DFT results

Task: estimate the r²SCAN result for tetragonal EuCu$_{2}$Si$_{2}$ [I4/mmm].
Answer: mean imaginary dielectric constant ε₂ due to interband transitions at wavelengths of 800 to 2500 nm 35

Q: What does r²SCAN give for RhPt3Sn2 [Pmc21]?
A: The mean imaginary dielectric constant ε₂ due to interband transitions at wavelengths of 800 to 2500 nm is 38.

Q: What does r²SCAN give for MnFe2AuN [P4/mmm]?
A: The mean imaginary dielectric constant ε₂ due to interband transitions at wavelengths of 800 to 2500 nm is 24.

Task: estimate the r²SCAN result for Ti4NbNi5Sn5 [R3m].
Answer: mean imaginary dielectric constant ε₂ due to interband transitions at wavelengths of 800 to 2500 nm 4.3

Q: What does r²SCAN give for LaMnCuSi2 [I-4m2]?
A: The mean imaginary dielectric constant ε₂ due to interband transitions at wavelengths of 800 to 2500 nm is 19.

Task: estimate the r²SCAN result for tetragonal SrZn$_{2}$InSn [I4mm].
Answer: mean imaginary dielectric constant ε₂ due to interband transitions at wavelengths of 800 to 2500 nm 18

Task: estimate the r2SCAN+rVV10 result for Ag3IrBr8 [R-3m].
Answer: mean imaginary dielectric constant ε₂ due to interband transitions at wavelengths of 800 to 2500 nm 2.6

Task: estimate the r²SCAN result for monoclinic MgPd$_{8}$In$_{2}$ [C2/m].
Answer: mean imaginary dielectric constant ε₂ due to interband transitions at wavelengths of 800 to 2500 nm 37

Task: estimate the r²SCAN result for monoclinic Pt$_{2}$Ag$_{6}$Au [C2/m].
Answer: mean imaginary dielectric constant ε₂ due to interband transitions at wavelengths of 800 to 2500 nm 29

Task: estimate the r²SCAN result for tetragonal LaIr$_{2}$SnSb [P4/nmm].
Answer: mean imaginary dielectric constant ε₂ due to interband transitions at wavelengths of 800 to 2500 nm 31

Q: What does r²SCAN give for Y4AsP2S [P2/m]?
A: The mean imaginary dielectric constant ε₂ due to interband transitions at wavelengths of 800 to 2500 nm is 0.74.

Q: What does r²SCAN give for tetragonal TiTaSn$_{4}$ [I4/mcm]?
A: The mean imaginary dielectric constant ε₂ due to interband transitions at wavelengths of 800 to 2500 nm is 37.

Task: estimate the r²SCAN result for tetragonal La$_{2}$Pt$_{4}$GeSb$_{3}$ [P$\bar{4}$m2].
Answer: mean imaginary dielectric constant ε₂ due to interband transitions at wavelengths of 800 to 2500 nm 24

Q: What does r²SCAN give for tetragonal Hf$_{4}$RuIr$_{3}$ [I4/mmm]?
A: The mean imaginary dielectric constant ε₂ due to interband transitions at wavelengths of 800 to 2500 nm is 49.

Task: estimate the r²SCAN result for tetragonal LaPdAgSn$_{2}$ [I$\bar{4}$m2].
Answer: mean imaginary dielectric constant ε₂ due to interband transitions at wavelengths of 800 to 2500 nm 18

Q: What does r²SCAN give for orthorhombic LaCo$_{3}$Si$_{2}$ [Imma]?
A: The mean imaginary dielectric constant ε₂ due to interband transitions at wavelengths of 800 to 2500 nm is 37.

Task: estimate the r²SCAN result for tetragonal Pd$_{5}$AuP [P4/mmm].
Answer: mean imaginary dielectric constant ε₂ due to interband transitions at wavelengths of 800 to 2500 nm 35

Q: What does r²SCAN give for monoclinic Y$_{2}$Mg$_{2}$Ge$_{3}$ [C2/m]?
A: The mean imaginary dielectric constant ε₂ due to interband transitions at wavelengths of 800 to 2500 nm is 18.

Task: estimate the r²SCAN result for trigonal Co$_{2}$Al$_{2}$Ge [P$\bar{3}$m1].
Answer: mean imaginary dielectric constant ε₂ due to interband transitions at wavelengths of 800 to 2500 nm 17

Q: What does r²SCAN give for ThNi2P2 [P4/nmm]?
A: The mean imaginary dielectric constant ε₂ due to interband transitions at wavelengths of 800 to 2500 nm is 25.

Task: estimate the r²SCAN result for rhombohedral La$_{6}$CoIr$_{2}$Au [R3].
Answer: mean imaginary dielectric constant ε₂ due to interband transitions at wavelengths of 800 to 2500 nm 36

Task: estimate the r2SCAN+rVV10 result for orthorhombic Y$_{4}$AsTe$_{3}$ [Cmmm].
Answer: mean imaginary dielectric constant ε₂ due to interband transitions at wavelengths of 800 to 2500 nm 15

Task: estimate the r²SCAN result for tetragonal LaInGe$_{2}$ [P4$_{2}$mc].
Answer: mean imaginary dielectric constant ε₂ due to interband transitions at wavelengths of 800 to 2500 nm 40

Q: What does r²SCAN give for orthorhombic YPdSi [Pmmn]?
A: The mean imaginary dielectric constant ε₂ due to interband transitions at wavelengths of 800 to 2500 nm is 23.

Task: estimate the r²SCAN result for tetragonal CrMnNi$_{2}$ [I$\bar{4}$m2].
Answer: mean imaginary dielectric constant ε₂ due to interband transitions at wavelengths of 800 to 2500 nm 32

Task: estimate the r²SCAN result for hexagonal DyPtSn [P$\bar{6}$2m].
Answer: mean imaginary dielectric constant ε₂ due to interband transitions at wavelengths of 800 to 2500 nm 16

Q: What does r²SCAN give for LiIrGe [P4/nmm]?
A: The mean imaginary dielectric constant ε₂ due to interband transitions at wavelengths of 800 to 2500 nm is 6.2.

Task: estimate the r²SCAN result for monoclinic La$_{2}$NiSnN [P2$_{1}$/m].
Answer: mean imaginary dielectric constant ε₂ due to interband transitions at wavelengths of 800 to 2500 nm 21

Q: What does r²SCAN give for La2NiSiN [P21/m]?
A: The mean imaginary dielectric constant ε₂ due to interband transitions at wavelengths of 800 to 2500 nm is 21.

Task: estimate the r²SCAN result for orthorhombic Ta$_{6}$RuRh$_{5}$ [Immm].
Answer: mean imaginary dielectric constant ε₂ due to interband transitions at wavelengths of 800 to 2500 nm 24

Q: What does r²SCAN give for monoclinic CuAu$_{2}$ZnAl [P2$_{1}$/m]?
A: The mean imaginary dielectric constant ε₂ due to interband transitions at wavelengths of 800 to 2500 nm is 48.

Q: What does r²SCAN give for Ag4Au8In [Pmm2]?
A: The mean imaginary dielectric constant ε₂ due to interband transitions at wavelengths of 800 to 2500 nm is 39.